Calculated properties

tetragonal La3SbSe2 (#139) by r2SCAN+rVV10 -> volume of the unit cell 365.0 Å³, number of atoms in the cell 12